DFT-r2SCAN run on Mg3Pd2Cu (Cmmm) finished: energy above the hull (EAH) = 25 meV/atom, cohesive energy Ec = 3.37 eV atom⁻¹, DOS(EF) = 0.33 per eV per atom, Sommerfeld constant without mass enhancement = 4.68 mJ/(mol K²), density = 6.20 g/cm³
r²SCAN+rVV10 run on monoclinic CuPdTe₄ (No. 10) finished: energy above the hull (EAH) = 74 meV/atom, cohesive energy Ec = 3.22 eV atom⁻¹, DOS(EF) = 0.56 per eV per atom, Sommerfeld constant without mass enhancement = 7.92 mJ/(mol K²), density = 7.16 g/cm³, DFT+SOC formation energy = -0.122 eV atom⁻¹
DFT-r2SCAN run on tetragonal ScTi₄Ir₅ (No. 123) finished: energy above the hull (EAH) = 27 meV/atom, cohesive energy Ec = 6.80 eV atom⁻¹, DOS(EF) = 0.81 per eV per atom, Sommerfeld constant without mass enhancement = 19.2 mJ/(mol K²), density = 13.05 g/cm³, DFT+SOC formation energy = -0.954 eV atom⁻¹
DFT-r2SCAN run on hexagonal CaMn₆P₄ (No. 187) finished: energy above the hull (EAH) = 84 meV/atom, cohesive energy Ec = 3.85 eV atom⁻¹, DOS(EF) = 0.52 per eV per atom, Sommerfeld constant without mass enhancement = 13.4 mJ/(mol K²), density = 5.09 g/cm³
DFT-r2SCAN run on orthorhombic Mn₃CP (No. 63) finished: energy above the hull (EAH) = 48 meV/atom, cohesive energy Ec = 4.44 eV atom⁻¹, DOS(EF) = 0.42 per eV per atom, Sommerfeld constant without mass enhancement = 4.90 mJ/(mol K²), density = 6.28 g/cm³
DFT-r2SCAN run on orthorhombic CaZnAl (No. 44) finished: energy above the hull (EAH) = 0.0 meV/atom, cohesive energy Ec = 2.72 eV atom⁻¹, DOS(EF) = 0.37 per eV per atom, Sommerfeld constant without mass enhancement = 2.58 mJ/(mol K²), density = 3.40 g/cm³
DFT-r2SCAN run on tetragonal Fe₄Ni₁₅Pt (No. 123) finished: energy above the hull (EAH) = 13 meV/atom, cohesive energy Ec = 4.82 eV atom⁻¹, DOS(EF) = 0.71 per eV per atom, Sommerfeld constant without mass enhancement = 33.6 mJ/(mol K²), density = 9.75 g/cm³, DFT+SOC formation energy = -0.114 eV atom⁻¹
DFT-r2SCAN run on hexagonal Mg₃NiPd₂In₃ (No. 189) finished: energy above the hull (EAH) = 13 meV/atom, cohesive energy Ec = 3.22 eV atom⁻¹, DOS(EF) = 0.35 per eV per atom, Sommerfeld constant without mass enhancement = 7.38 mJ/(mol K²), density = 7.06 g/cm³
DFT-r2SCAN run on orthorhombic Fe₃Pt₅ (No. 65) finished: energy above the hull (EAH) = 1 meV/atom, cohesive energy Ec = 5.62 eV atom⁻¹, DOS(EF) = 0.42 per eV per atom, Sommerfeld constant without mass enhancement = 7.92 mJ/(mol K²), density = 16.57 g/cm³, DFT+SOC formation energy = -0.299 eV atom⁻¹
DFT-r2SCAN run on hexagonal MgRhB (No. 180) finished: energy above the hull (EAH) = 0.0 meV/atom, cohesive energy Ec = 4.95 eV atom⁻¹, DOS(EF) = 0.21 per eV per atom, Sommerfeld constant without mass enhancement = 1.50 mJ/(mol K²), density = 6.16 g/cm³
DFT-r2SCAN run on CaFe2Ga3 (Cmcm) finished: energy above the hull (EAH) = 100 meV/atom, cohesive energy Ec = 3.59 eV atom⁻¹, DOS(EF) = 0.51 per eV per atom, Sommerfeld constant without mass enhancement = 7.26 mJ/(mol K²), density = 5.76 g/cm³
DFT-r2SCAN run on tetragonal Y₄ScP₅ (No. 87) finished: energy above the hull (EAH) = 22 meV/atom, cohesive energy Ec = 5.56 eV atom⁻¹, DOS(EF) = 0.08 per eV per atom, Sommerfeld constant without mass enhancement = 1.9 mJ/(mol K²), density = 4.16 g/cm³
DFT-r2SCAN run on orthorhombic TaNi₃ finished: energy above the hull (EAH) = 0.0 meV/atom, cohesive energy Ec = 5.82 eV atom⁻¹, DOS(EF) = 0.59 per eV per atom, Sommerfeld constant without mass enhancement = 5.56 mJ/(mol K²), density = 12.36 g/cm³, DFT+SOC formation energy = -0.341 eV atom⁻¹
DFT-r2SCAN run on CmCH (C2/m) finished: energy above the hull (EAH) = 0.0 meV/atom, cohesive energy Ec = 5.04 eV atom⁻¹, DOS(EF) = 0.24 per eV per atom, Sommerfeld constant without mass enhancement = 0.67 ×10⁻⁴ k_B/K per atom, density = 10.39 g/cm³, total moment μ_tot = 0.00 μB per formula unit
DFT-r2SCAN run on cubic Ca₄MgCu (No. 216) finished: energy above the hull (EAH) = 14 meV/atom, cohesive energy Ec = 2.38 eV atom⁻¹, DOS(EF) = 0.94 per eV per atom, Sommerfeld constant without mass enhancement = 13.32 mJ/(mol K²), density = 2.13 g/cm³
DFT-r2SCAN run on tetragonal Ti₆FeRh (No. 139) finished: energy above the hull (EAH) = 68 meV/atom, cohesive energy Ec = 5.02 eV atom⁻¹, DOS(EF) = 1.17 per eV per atom, Sommerfeld constant without mass enhancement = 22.08 mJ/(mol K²), density = 5.94 g/cm³
DFT-r2SCAN run on V5Cr6Al (Immm) finished: energy above the hull (EAH) = 76 meV/atom, cohesive energy Ec = 4.01 eV atom⁻¹, DOS(EF) = 0.74 per eV per atom, Sommerfeld constant without mass enhancement = 20.9 mJ/(mol K²), density = 6.22 g/cm³
DFT-r2SCAN run on monoclinic Ta₃VW₆ (No. 11) finished: energy above the hull (EAH) = 40 meV/atom, cohesive energy Ec = 7.72 eV atom⁻¹, DOS(EF) = 0.50 per eV per atom, Sommerfeld constant without mass enhancement = 11.7 mJ/(mol K²), density = 17.45 g/cm³, DFT+SOC formation energy = -0.078 eV atom⁻¹
DFT-r2SCAN run on tetragonal Ba₂MnPt₄Sb₃ (No. 115) finished: energy above the hull (EAH) = 62 meV/atom, cohesive energy Ec = 4.63 eV atom⁻¹, DOS(EF) = 0.43 per eV per atom, Sommerfeld constant without mass enhancement = 10.0 mJ/(mol K²), density = 10.38 g/cm³, DFT+SOC formation energy = -0.835 eV atom⁻¹
DFT-r2SCAN run on monoclinic Y₂Mo₄Si₃C₃ (No. 15) finished: energy above the hull (EAH) = 72 meV/atom, cohesive energy Ec = 6.06 eV atom⁻¹, DOS(EF) = 0.37 per eV per atom, Sommerfeld constant without mass enhancement = 10.4 mJ/(mol K²), density = 6.68 g/cm³
r²SCAN+rVV10 run on orthorhombic FrHgAmSe₃ (No. 63) finished: energy above the hull (EAH) = 0.0 meV/atom, DOS(EF) = 0.41 per eV per atom, Sommerfeld constant without mass enhancement = 5.82 mJ/(mol K²), density = 7.72 g/cm³, DFT+SOC formation energy = -1.302 eV atom⁻¹
r²SCAN+rVV10 run on orthorhombic Ba₆AsS₄ (No. 63) finished: energy above the hull (EAH) = 37 meV/atom, cohesive energy Ec = 4.67 eV atom⁻¹, DOS(EF) = 0.18 per eV per atom, Sommerfeld constant without mass enhancement = 4.6 mJ/(mol K²), density = 4.44 g/cm³
r²SCAN+U run on SrAg2CrF8 (P2/m) finished: energy above the hull (EAH) = 48 meV/atom, DOS(EF) = 0.09 per eV per atom, Sommerfeld constant without mass enhancement = 2.5 mJ/(mol K²), density = 4.99 g/cm³
DFT-r2SCAN run on tetragonal V₂Co₅GaB₂ (No. 127) finished: energy above the hull (EAH) = 99 meV/atom, cohesive energy Ec = 5.13 eV atom⁻¹, DOS(EF) = 0.88 per eV per atom, Sommerfeld constant without mass enhancement = 20.8 mJ/(mol K²), density = 8.03 g/cm³
DFT-r2SCAN run on cubic quadruple perovskite BiMn₇O₁₂ finished: energy above the hull (EAH) = 32 meV/atom, cohesive energy Ec = 4.91 eV atom⁻¹, DOS(EF) = 0.16 per eV per atom, Sommerfeld constant without mass enhancement = 7.4 mJ/(mol K²), density = 6.33 g/cm³, DFT+SOC formation energy = -1.938 eV atom⁻¹
DFT-r2SCAN run on orthorhombic La₂Rh₂Pd (No. 71) finished: energy above the hull (EAH) = 39 meV/atom, cohesive energy Ec = 5.33 eV atom⁻¹, DOS(EF) = 0.34 per eV per atom, Sommerfeld constant without mass enhancement = 4.05 mJ/(mol K²), density = 9.07 g/cm³
DFT-r2SCAN run on tetragonal CeRh₂Sn₂ (No. 129) finished: energy above the hull (EAH) = 0.0 meV/atom, cohesive energy Ec = 5.04 eV atom⁻¹, DOS(EF) = 0.65 per eV per atom, Sommerfeld constant without mass enhancement = 7.60 mJ/(mol K²), density = 9.00 g/cm³, DFT+SOC formation energy = -0.761 eV atom⁻¹
DFT-r2SCAN run on tetragonal LiBa₂Cu₃Sb₄ (No. 115) finished: energy above the hull (EAH) = 0.0 meV/atom, cohesive energy Ec = 3.40 eV atom⁻¹, DOS(EF) = 0.35 per eV per atom, Sommerfeld constant without mass enhancement = 8.4 mJ/(mol K²), density = 6.59 g/cm³, DFT+SOC formation energy = -0.652 eV atom⁻¹
DFT-r2SCAN run on rhombohedral PdPt₂Au (No. 166) finished: energy above the hull (EAH) = 59 meV/atom, cohesive energy Ec = 4.72 eV atom⁻¹, DOS(EF) = 1.11 per eV per atom, Sommerfeld constant without mass enhancement = 10.52 mJ/(mol K²), density = 18.32 g/cm³, DFT+SOC formation energy = -0.004 eV atom⁻¹
DFT-r2SCAN run on orthorhombic YRu₂SiC (No. 63) finished: energy above the hull (EAH) = 0.0 meV/atom, cohesive energy Ec = 6.49 eV atom⁻¹, DOS(EF) = 0.45 per eV per atom, Sommerfeld constant without mass enhancement = 5.30 mJ/(mol K²), density = 7.36 g/cm³
DFT-r2SCAN run on hexagonal Mg₃RhAl₃Si₂ (No. 189) finished: energy above the hull (EAH) = 60 meV/atom, cohesive energy Ec = 3.76 eV atom⁻¹, DOS(EF) = 0.42 per eV per atom, Sommerfeld constant without mass enhancement = 9.00 mJ/(mol K²), density = 3.41 g/cm³
DFT-r2SCAN run on tetragonal La₂Ir₄AuAs₃ (No. 115) finished: energy above the hull (EAH) = 103 meV/atom, cohesive energy Ec = 5.57 eV atom⁻¹, DOS(EF) = 0.30 per eV per atom, Sommerfeld constant without mass enhancement = 7.1 mJ/(mol K²), density = 12.81 g/cm³, DFT+SOC formation energy = -0.716 eV atom⁻¹